Within r²SCAN, GaRhO₃ [R3̄, no. 148] (temperature: 300 K) is found to have a lattice thermal conductivity (a) of 20 W/(m K), a lattice thermal conductivity (b) of 20 W/(m K) and a lattice thermal conductivity (c) of 18 W/(m K).
Within r²SCAN, SrDy2O4 [Pnma] is found to have a highest phonon frequency of 625 cm-1, a highest longitudinal phonon frequency at gamma of 625 cm-1, a mean phonon frequency of 277 cm-1, a Debye temperature of the mean phonon frequency of 531 K, a widest phonon gap of 38 cm-1 and a zero point energy of 51.5 meV/atom.
VNi₃ [P6₃/mmc, no. 194] was studied in r²SCAN, where its density equals 8.65 g/cm³, its energy above competing phases equals 18 meV/atom, its cohesive energy equals 4.86 eV/atom and its states at Fermi level equals 0.55 per eV per atom.
Ni12Zn3GaN3 [R-3m] was studied in r²SCAN, where its density equals 8.44 g/cm³, its energy above competing phases equals 22 meV/atom, its cohesive energy equals 4.25 eV/atom and its states at Fermi level equals 0.59 per eV per atom.
CaLaPd₂Ge₄ [Amm2, no. 38] was studied in r²SCAN, where its field gradient Vzz (Ca) equals 0.96 ×10²¹ V/m², its field gradient's asymmetry (Ca) equals 0.33, its quadrupole coupling size (Ca) equals 0.944 MHz, its highest NQR line (Ca) equals 0.200 MHz, its field gradient Vzz (La) equals 5.91 ×10²¹ V/m² and its field gradient's asymmetry (La) equals 0.61.
Within r²SCAN, K₂TlAl₃F₁₂ [R3̄m, no. 166] is found to have a field gradient Vzz (K) of -1.85 ×10²¹ V/m², a field gradient's asymmetry (K) of 0.00, a quadrupole coupling size (K) of 2.70 MHz, a highest NQR line (K) of 1.35 MHz, a field gradient Vzz (Tl) of 4.82 ×10²¹ V/m² and a field gradient's asymmetry (Tl) of 0.00.
Within r²SCAN, Ba₂Au₄ZnGa₃ [P4̄m2, no. 115] is found to have a unscreened plasma energy of free electrons of 4.28 eV, a least unscreened plasma energy over polarisations of 4.07 eV, a lowest plasmon of 10.54 eV, a plasmonic quality −ε1/ε2 at 633 nm of 0.47, a sunlight absorbed by an opaque piece of 35 % and a daylight through a 10 nm film of 24 %.
NbCoNiSi₂ [F222, no. 22] was studied in LDA (VWN) (remark: doubtful: it includes the strain energy of another functional's geometry), where its energy of mixing from NbNi2Si2 and NbCo2Si2 in the I4/mmm structure equals 14.11 meV/atom.
Within r2SCAN+rVV10, CaPb₂Cl₆ [P4₂/mnm, no. 136] is found to have a density of 3.94 g/cm³.
Within r2SCAN+D3(BJ), Hf₂TiSe₃S₃ [P1, no. 1] (under 3 GPa pressure) (remark: without LO-TO splitting) is found to have a highest zone-center phonon of 333 cm⁻¹.
CsK₂BAs₂ [C2/c, no. 15] was studied in r2SCAN+rVV10, where its volume equals 33.3 Å³ per atom.
Within HSE06 + SOC, holes in LaAlWO6 [P312] is found to have a Seebeck coefficient at 300 K (doping 1e+18 per cm³) of 703 μV/K, a Seebeck coefficient at 300 K (doping 1e+19 per cm³) of 505 μV/K, a Seebeck coefficient at 300 K (doping 1e+20 per cm³) of 310 μV/K and a Seebeck coefficient at 300 K (doping 1e+21 per cm³) of 139 μV/K.
Within SevenNet-0 (machine-learned potential), Ba₂Sr₄ZrO₈ [I4/mmm, no. 139] is found to have a formation energy of -2.83 eV per atom.
Within r²SCAN, ZrCo₄P₂ [P4₂/mnm, no. 136] is found to have a log moment slope with log volume of 2.35 and a hydrostatic bulk modulus of 201 GPa.
Within PBEsol, Mg₃Au₂Hg₂Sb₄ [P3̄m1, no. 164] (remark: doubtful: the average over energy may be far from the value at the Fermi level itself, and can even change the other way) is found to have a density of states within about 0.4 eV of the Fermi level of 0.360 states/eV per atom.
K₃Na₂PuO₆ [C2/m, no. 12] was studied in HSE06, where its calculated band gap equals 3.49 eV.